DFT results

Formula  Space group  Case  Method  Remark  Highest-frequency Γ mode without LO–TO splitting [cm⁻¹]
tetragonal BaCu2S2  -  uniaxial strain ∥ [110]: +1.5%  vdW-DF-cx  without LO-TO splitting  295
Hf2 N5 V1 Zr2  C2/m  -  PET-OMat-S (machine-learned potential)  without LO-TO splitting  581
Cu2YGaS4  I-4  -  GGA-PBEsol  without LO-TO splitting  343
YP2  P6/mmm  -  HSE  without LO-TO splitting  208
C1 Mn2  P-3m1  using the CV2 cell parameters  MACE-MPA-0 (machine-learned potential)  without LO-TO splitting  522
Se2 Te3 Zn5  R3m  -  Stillinger-Weber (force field)  without LO-TO splitting  317
Ca1 Cr2 F12  P-1  -  r2SCAN+U+rVV10  without LO-TO splitting  769
Ge5 Si3 Sn2  R3m  -  GGA-PBEsol  without LO-TO splitting  383